Calculated properties

According to PET-OMat-S (machine-learned potential), bcc tantalum has a cell volume V of 36.50 Å³, a number of atoms in the cell of 2 and a volume per atom of 18.25 Å³.